First-principles data

## AlPS4 (P222), hole carriers
HSE06 with spin–orbit coupling results
thermoelectric power (TEP) at 600 K with doping of 1e+18 per cubic centimetre: 659 uV/K
thermoelectric power (TEP) at 600 K with doping of 1e+19 per cubic centimetre: 461 uV/K
thermoelectric power (TEP) at 600 K with doping of 1e+20 per cubic centimetre: 267 uV/K
thermoelectric power (TEP) at 600 K with doping of 1e+21 per cubic centimetre: 101 uV/K

## HoCo5P3 (Pnma)
DFT (r2SCAN) results
net magnetisation without the 4f contribution: 0.00 μB per formula unit

## O7Ta2Zn2 (C2/m), (021) slab, atoms: as cut
DD-RSH-CAM, as a correction to r2SCAN results
surface IP (DD-RSH-CAM): 10.90 eV
surface DD-RSH-CAM electron affinity: 4.09 eV

## Rb2Sb4O11 (C2/m)
DFT (r2SCAN) results
effective hole mass parallel to b: 9.3 m_e
effective mass of holes at 19° to the ab-plane normal: 12 m_e
valence-band hole effective mass at an angle of 19° to a: 42 m_e